Computed values

delafossite copper(I) gallium oxide (CuGaO2) in R-3m, rhombohedral; r2SCAN, harmonic, at constant volume; harmonic heat capacity at 298 K by r2SCAN: 76.8 J/(mol K)
Sr4As2O in I4/mmm; r2SCAN, harmonic, at constant volume; harmonic heat capacity at 298 K by r2SCAN: 165.9 J/(mol K)
ScNiSi2 in Cmcm, orthorhombic, element: Ni; r2SCAN, harmonic, at constant volume; harmonic heat capacity at 298 K by r2SCAN: 86.8 J/(mol K)
BaSb in C2/m, monoclinic; r2SCAN+rVV10, harmonic, at constant volume; harmonic heat capacity at 298 K by r2SCAN: 49.2 J/(mol K)
CsOsO3F3 in R3, rhombohedral; r2SCAN+rVV10, harmonic, at constant volume; harmonic heat capacity at 298 K by r2SCAN: 156.0 J/(mol K)
Li4Hf16Pd17Sn17 in I-4, tetragonal, element: Sn; r2SCAN, harmonic, at constant volume; harmonic heat capacity at 298 K by r2SCAN: 1274 J/(mol K)
K2NbO3(OH) in Pc, monoclinic; r2SCAN, harmonic, at constant volume; harmonic heat capacity at 298 K by r2SCAN: 153.6 J/(mol K)
ScPdSn in P-62c, hexagonal, element: Sn; r2SCAN, harmonic, at constant volume; harmonic heat capacity at 298 K by r2SCAN: 71.7 J/(mol K)
Y7ScO12 in R-3; r2SCAN, harmonic, at constant volume; harmonic heat capacity at 298 K by r2SCAN: 398 J/(mol K)
RbRa2Ta3O10 in Amm2; r2SCAN, harmonic, at constant volume; harmonic heat capacity at 298 K by r2SCAN: 323 J/(mol K)
YNiSb in F-43m; r2SCAN+rVV10, harmonic, at constant volume; harmonic heat capacity at 298 K by r2SCAN: 71.4 J/(mol K)
KCuTe in P63/mmc, element: Cu; r2SCAN+rVV10, harmonic, at constant volume; harmonic heat capacity at 298 K by r2SCAN: 72.6 J/(mol K)
Sr3WO4F4 in P-43m, cubic; r2SCAN, harmonic, at constant volume; harmonic heat capacity at 298 K by r2SCAN: 248 J/(mol K)
KRh2P2 in I4/mmm, tetragonal; r2SCAN, harmonic, at constant volume; harmonic heat capacity at 298 K by r2SCAN: 112.5 J/(mol K)
YPt2Be2C in I4/mmm, tetragonal; r2SCAN, harmonic, at constant volume; harmonic heat capacity at 298 K by r2SCAN: 119.4 J/(mol K)
Li4SeBr2 in R3m; r2SCAN+D4, harmonic, at constant volume; harmonic heat capacity at 298 K by r2SCAN: 156.1 J/(mol K)
MoTc2Ge in Fm-3m, at: X; r2SCAN, harmonic, at constant volume; harmonic heat capacity at 298 K by r2SCAN: 94.0 J/(mol K)
AuThN in P4/nmm, tetragonal; r2SCAN, harmonic, at constant volume; harmonic heat capacity at 298 K by r2SCAN: 66.0 J/(mol K)
NaTm2AgTe4 in C2/m, monoclinic, element: Ag; r2SCAN, harmonic, at constant volume; harmonic heat capacity at 298 K by r2SCAN: 196.0 J/(mol K)
MgPd2Cu in Fm-3m, cubic, element: Cu; r2SCAN, harmonic, at constant volume; harmonic heat capacity at 298 K by r2SCAN: 93.6 J/(mol K)
sphalerite zinc monoselenide (ZnSe); r2SCAN, harmonic, at constant volume; harmonic heat capacity at 298 K by r2SCAN: 47.2 J/(mol K); vs observed: heat capacity = 49 J/(mol K) (polycrystal, CVD)
K7NaSe3 in P63mc, hexagonal, element: K; r2SCAN+rVV10, harmonic, at constant volume; harmonic heat capacity at 298 K by r2SCAN: 268 J/(mol K)
BaAgO2 in P4/mmm; r2SCAN, harmonic, at constant volume; harmonic heat capacity at 298 K by r2SCAN: 90.4 J/(mol K)
ordered Na0.5Li1.5SO4 in P-3, trigonal; r2SCAN, harmonic, at constant volume; harmonic heat capacity at 298 K by r2SCAN: 116.9 J/(mol K)
CsCl-type RhBe; r2SCAN, harmonic, at constant volume; harmonic heat capacity at 298 K by r2SCAN: 41.2 J/(mol K)
Ga2Al4O9 in P-3c1, trigonal; r2SCAN, harmonic, at constant volume; harmonic heat capacity at 298 K by r2SCAN: 249 J/(mol K)
Rb2PdP2 in Cmcm, orthorhombic, element: Rb; r2SCAN+rVV10, harmonic, at constant volume; harmonic heat capacity at 298 K by r2SCAN: 117.0 J/(mol K)
LiZnSb in F-43m; r2SCAN+rVV10, harmonic, at constant volume; harmonic heat capacity at 298 K by r2SCAN: 69.3 J/(mol K)
Ra4BiAsO in I4mm, tetragonal; r2SCAN, harmonic, at constant volume; harmonic heat capacity at 298 K by r2SCAN: 170.1 J/(mol K)
K2TaSbO6 in Imma, orthorhombic, element: Sb; r2SCAN, harmonic, at constant volume; harmonic heat capacity at 298 K by r2SCAN: 195 J/(mol K)
Sr4NiPdCu2 in P-6m2, hexagonal; r2SCAN+rVV10, harmonic, at constant volume; harmonic heat capacity at 298 K by r2SCAN: 194.4 J/(mol K)
CeSbN in P4/nmm, tetragonal; r2SCAN, harmonic, at constant volume; harmonic heat capacity at 298 K by r2SCAN: 67.5 J/(mol K)